Simulation summary

Hf2CSi [P63/mmc]
functional: mBEEF
density of states within about 0.2 eV of the Fermi level: 0.300 states/eV per atom

TiOCl [Pmmn, No. 59]
functional: r2SCAN+rVV10
remark: doubtful: the average over energy may be far from the value at the Fermi level itself, and can even change the other way
density of states within about 0.2 eV of the Fermi level: 0.513 states/eV per atom

InAu₃Sn₃(10-11) surface [R-3, No. 148], 13.1 Å thick layer
functional: r2SCAN
density of states within about 0.2 eV of the Fermi level: 0.416 states/eV per atom

TaRhRu2 [I-4m2], on the lattice of TaRhCu2
functional: LDA
density of states within about 0.2 eV of the Fermi level: 0.807 states/eV per atom
mean Fermi velocity: 4.691 10⁵ m/s

Hf₅CrCo₄ [P4/mmm, No. 123]
functional: PBEsol
density of states within about 0.2 eV of the Fermi level: 0.869 states/eV per atom
spin polarisation near the Fermi level: -12.37 %
largest spin moment on one atom: 0.963 μB

MgFeO₂ [I4₁/amd, No. 141]
functional: PBEsol
density of states within about 0.2 eV of the Fermi level: 0.403 states/eV per atom
spin polarisation near the Fermi level: -81.62 %
shear modulus (Hill average): 79.74 GPa
Young's modulus (Hill average): 207.1 GPa
elastic constant C11: 275.5 GPa
elastic constant C12: 115.1 GPa

Co₄Pd₃Ni₃ [P3m1, No. 156]
functional: vdW-DF2
density of states within about 0.2 eV of the Fermi level: 1.131 states/eV per atom
spin polarisation near the Fermi level: -70.91 %
largest spin moment on one atom: 1.799 μB

Ag₃Pd₃InSb [Imm2, No. 44], (010) biaxial strain, ε = -1.2%
functional: r2SCAN+SOC
density of states within about 0.2 eV of the Fermi level: 0.361 states/eV per atom

Zr₆CrSb₂ [P-62m, No. 189], uniaxial [1-100] strain of -0.5%
functional: LDA
density of states within about 0.2 eV of the Fermi level: 0.929 states/eV per atom

MoFeIrGe [F-43m, No. 216]
functional: OFR2
remark: not the ground state
density of states within about 0.2 eV of the Fermi level: 0.816 states/eV per atom
mean Fermi velocity: 2.658 10⁵ m/s
spin polarisation near the Fermi level: 35.50 %
largest spin moment on one atom: 2.510 μB

Pt8PdAl2 [C2/m], (001) surface, 11.9 Å film
functional: r2SCAN
density of states within about 0.2 eV of the Fermi level: 0.786 states/eV per atom

Hf₂CrIn [P4/mmm, No. 123], uniaxial [100] strain of +2.4%
functional: OFR2
density of states within about 0.2 eV of the Fermi level: 0.646 states/eV per atom
mean Fermi velocity: 3.243 10⁵ m/s
energy relative to the unstrained cell: 4.038 meV/atom
uniaxial stress, positive in tension: 3.047 GPa